Al₆Ga₂Ru (P6̄2m) by PBEsol+DMFT → largest paramagnetic-state d-shell local moment at long times 0.053 Bohr magnetons, max. d-shell μ_inst 1.372 Bohr magnetons, mass enhancement factor 1.026